zinc-blende ZnSe [F-43m], Ta(i) migration, charge state +2, unpaired electrons: 3
functional: r2SCAN
remark: If the spin changes on the way, to 1 unpaired electrons, the barrier in r2SCAN could be as low as 1.30 eV
migration barrier for 3D diffusion: 1.67 eV

monoclinic zirconium(IV) oxide [P2_1/c], interstitial vanadium diffusion, charge state +5
functional: HSE06
migration barrier along [1 0 1]: 2.16 eV

CaF2 [Fm-3m], Au migration by the interstitial mechanism, fluorite-type, charge -1
functional: r2SCAN
remark: In r2SCAN a form with the displaced host atom further from the guest, or the host further rearranged, lies up to 0.6 eV below the lowest compact form; The lowest form's or the saddle's largest moves, in the smaller cell and then in HSE06, add up to over 0.8 Å, so HSE06's value is less sure
migration barrier in the (1 1 1) plane: 0.12 eV
upper bound on the 3D migration barrier: 0.20 eV

β-trisilicon tetranitride [P6_3/m], Pt(i) migration, charge state 0
functional: r2SCAN
migration barrier along [0 0 1]: 0.48 eV

ZnTe, Al migration by the interstitial mechanism, zinc-blende, charge +3
functional: RPA+ on r2SCAN's orbitals
remark: In r2SCAN a form with the displaced host atom further from the guest, or the host further rearranged, lies up to 0.5 eV below the lowest compact form; this method missed its lab check
activation energy for 3D migration: 1.05 eV

hexagonal lanthanum sesquioxide [P-3m1], Al(i) migration, charge state +3
functional: HSE06
remark: The lowest form distorts the whole of the smaller supercell, so paths through it had only the larger one's lighter search; The lowest form's or the saddle's largest moves, in the smaller cell and then in HSE06, add up to over 0.8 Å, so HSE06's value is less sure
migration barrier in the (0 0 1) plane: 1.37 eV

YScO3 [Pnma], Y migration by the vacancy mechanism, charge: 3, path: the easiest
functional: HSE06 on a learned potential's paths
migration energy barrier: 3.21 eV

corundum aluminum(III) oxide, O vacancy migration, charge state +2
functional: RPA+ on HSE06's orbitals
remark: not checked against measurements
single-hop energy barrier at the third-shortest hop distance of 2.73 Å: 1.93 eV

Na2Ho2B2TeO10 [P2_1/c], Na vacancy migration, ion charge: 1, path: the easiest
functional: HSE06 on a learned potential's paths
migration energy barrier: 0.75 eV

anatase titanium(IV) oxide [I4_1/amd], Ca(i) migration, charge state +2
functional: HSE06
migration barrier for 3D diffusion: 0.81 eV

garnet Y3Al5O12, Ni(i) migration, charge state 0
functional: HSE06
remark: this method missed its lab check
activation energy for 3D migration: 0.70 eV

AlN, Fe migration by the interstitial mechanism, wurtzite, charge 0, unpaired electrons: 2
functional: RPA+ on HSE06's orbitals
remark: 2 of the search's elastic bands or relaxations gave no result, which could hide a lower path; r2SCAN's value in the smaller cell, where this and the later corrections are taken, differs from the larger cell's by 0.24 eV; this method missed its lab check
migration barrier in the (0 0 1) plane: 1.17 eV